Simulation summary

Rb2FeSnCl6 (space group #71) | r²SCAN+U+rVV10 | electron effective mass along the a axis 1.4 m_0 | electron effective mass along c 2.5 m_0 | me* along b 2.7 m_0
MgInBr3 (space group #62) | r²SCAN+rVV10 | me* along b 0.28 m_0 | electron effective mass along the a axis 0.48 m_0 | electron effective mass along c 21 m_0
In2PaCl6 (space group #14) | r²SCAN+rVV10 | electron effective mass along the a axis 20 m_0 | me* along b 28 m_0
BaCdGeSe4 (space group #40) | r²SCAN+rVV10 | electron effective mass along the a axis 0.45 m_0 | electron effective mass along c 0.48 m_0 | me* along b 0.52 m_0
C15H20O2 (space group Cc) | r²SCAN+rVV10 | effective mass of electrons in the [10−1] direction 7.6 m_0 | me* along b 38 m_0 | effective electron mass at 6° to the [101] direction 39 m_0
La2Zr2O5Te2 (space group #139) | r²SCAN+rVV10 | electron effective mass in the ab plane 0.56 m_0
NaSn2F5 (space group #133) | r²SCAN | electron effective mass in the ab plane 1.8 m_0 | electron effective mass along c 0.50 m_0
ZnMnSeS (space group #160) | r²SCAN | electron effective mass in the ab plane 0.95 m_0 | electron effective mass along c 1.4 m_0
Rb2MoO3(SeO3) (space group #62) | r²SCAN | electron effective mass along the a axis 1.5 m_0 | me* along b 6.6 m_0 | electron effective mass along c 8.5 m_0
Rb3CeP2Se8 (space group #14) | r²SCAN+rVV10 | effective electron mass at 2° to the [101] direction 2.8 m_0 | effective electron mass at 4° to the [10−1] direction 20 m_0
VO(OH)2 (space group #15) | r²SCAN+U+rVV10 | me* along b 0.70 m_0 | effective electron mass at 7° to the c direction 1.7 m_0 | mn* at 7° to the bc-plane normal 4.4 m_0
La2CuTi3O10 (space group #119) | r²SCAN | electron effective mass in the ab plane 3.9 m_0